DFT (LDA) predicts that huanzalaite (magnesium tungsten oxide) has a highest Γ-point phonon frequency including LO-TO splitting of 920 cm⁻¹.

PBE0 predicts that magnesia (MgO) has a highest Γ-point phonon frequency including LO-TO splitting of 723 cm⁻¹ and a LO(Γ) frequency of 723 cm⁻¹. Measurements on MgO (Fm-3m) find a zone-centre LO phonon of 725 cm⁻¹ (295 K, from zero of dielectric function, infrared reflectivity fit).